{"formula": "AgCu2Sn", "sg": "Pmm2", "xc": "DFT (LDA)", "cell volume (8 atoms) [Å³]": 120.7}
{"formula": "defect stannite ZnIn2Se4", "xc": "DFT-r2SCAN", "unit cell volume (Z = 2) [Å³]": 385.7, "volume per atom [Å³]": 27.55}
{"formula": "LaBiMn2O6", "sg": "R3", "xc": "DFT-r2SCAN", "unit cell volume (hexagonal axes, Z = 3) [Å³]": 361.8}
{"formula": "ScPaSe4", "sg": "C2/m", "xc": "r2SCAN+rVV10", "cell volume (Z = 2) [Å³]": 337.8}
{"formula": "AlAs", "xc": "DFT (LDA)", "unit cell volume (8 atoms) [Å³]": 178.6}
{"formula": "Mg4La5Al", "sg": "P4/mmm", "xc": "PET-OMat-S (machine-learned potential)", "volume of the unit cell [Å³]": 304.1, "number of formula units Z": 1, "volume per atom [Å³]": 30.41}
{"formula": "CsRbSe", "sg": "Pnma", "xc": "DFT-PBE", "cell volume V [Å³]": 575.5, "number of formula units Z": 4}
{"formula": "MgSeO4·2H2O", "sg": "I-43d", "xc": "DFT-r2SCAN", "unit cell volume (144 atoms) [Å³]": 1424}
{"formula": "Cu2CdGeSe4", "sg": "Fmm2", "xc": "AM05", "unit cell volume [Å³]": 733.7, "number of atoms in the cell": 32}
{"formula": "Sb(AsF6)F2", "sg": "P1", "xc": "r2SCAN+D3", "cell volume [Å³]": 140.2, "number of formula units Z": 1, "volume per atom [Å³]": 14.02}
{"formula": "TlCuGa2Br8", "sg": "P-3", "xc": "r2SCAN+rVV10", "unit cell volume (12 atoms) [Å³]": 343.8}
{"formula": "RuOs3Te4Se4", "sg": "C2/m", "xc": "PET-MAD-S 1.6 (machine-learned potential)", "volume of the unit cell [Å³]": 509.4, "number of atoms in the cell": 24, "volume per atom [Å³]": 21.22}
{"formula": "monoclinic GaAlO3", "xc": "MACE-MPA-0+D3(BJ) (machine-learned potential)", "unit-cell volume (20 atoms) [Å³]": 204.1}
{"formula": "Li2Al2SiS6", "sg": "Cc", "xc": "SevenNet-0 (machine-learned potential)", "unit-cell volume (44 atoms) [Å³]": 941.2}
{"formula": "B1 InN", "xc": "revPBE", "volume of the unit cell [Å³]": 108.0, "number of atoms in the cell": 8}
{"formula": "ZrTiO4", "sg": "C2/m", "xc": "DFT-HSE06", "conventional cell volume [Å³]": 316.6, "number of atoms in the cell": 24, "volume per atom [Å³]": 13.19}
{"formula": "cubic perovskite CsCaF3", "sg": "Pm-3m", "xc": "PET-MAD-S 1.6 (machine-learned potential)", "unit cell volume [Å³]": 92.13, "number of formula units Z": 1, "volume per atom [Å³]": 18.43}
{"formula": "VIn3Ga", "sg": "R-3m", "xc": "DFT-r2SCAN", "unit cell volume (hexagonal axes, 15 atoms) [Å³]": 354.6}
{"formula": "SiCl3", "sg": "R-3", "xc": "HSE06+D3", "conventional cell volume (hexagonal axes, Z = 6) [Å³]": 755.4}
{"formula": "ZnGeN2", "sg": "R3m", "xc": "DFT-r2SCAN", "volume of the unit cell (hexagonal axes, 12 atoms) [Å³]": 138.9}
{"formula": "SnGeO4", "sg": "Pmn21", "xc": "rigid-ion Morse (force field)", "unit cell volume [Å³]": 127.7, "number of atoms in the cell": 12}
{"formula": "MgS", "sg": "P63mc", "xc": "DFT-PBE", "volume of the conventional unit cell (12 atoms) [Å³]": 277.0, "volume per atom [Å³]": 23.08}
{"formula": "SiSn", "sg": "P3m1", "xc": "DFT-PBE", "unit cell volume (6 atoms) [Å³]": 167.2}
{"formula": "AlGeO3", "sg": "P-31m", "xc": "DFT-PBEsol", "volume of the unit cell (Z = 2) [Å³]": 117.3}
{"formula": "Pb5STe4", "sg": "R3m", "xc": "DFT-PBEsol", "unit-cell volume (hexagonal axes) [Å³]": 1252, "number of formula units Z": 3}
{"formula": "MgCaSe2", "sg": "R3m", "xc": "DFT-PBEsol", "unit cell volume (hexagonal axes) [Å³]": 361.3, "number of atoms in the cell": 12}
{"formula": "Nb2BP", "sg": "P63/mmc", "xc": "DFT (LDA)", "unit-cell volume (8 atoms) [Å³]": 108.8}
{"formula": "ZnIn2GeN4", "sg": "I-42m", "xc": "DFT-r2SCAN", "cell volume [Å³]": 214.1, "number of atoms in the cell": 16}
{"formula": "SiPbN2F2", "sg": "Cmmm", "xc": "PBE+D3(BJ)", "remark": "doubtful", "cell volume V [Å³]": 146.1, "number of atoms in the cell": 12}
{"formula": "Ca2FePtO6", "sg": "R-3", "xc": "SevenNet-0 (machine-learned potential)", "conventional cell volume (hexagonal axes, Z = 3) [Å³]": 355.7}
{"formula": "monoclinic NaSbS2", "sg": "C2/c", "xc": "r2SCAN0", "conventional cell volume (16 atoms) [Å³]": 389.0}
{"formula": "CaMg2In5", "sg": "I4/mmm", "xc": "DFT-r2SCAN", "unit cell volume (Z = 2) [Å³]": 389.4}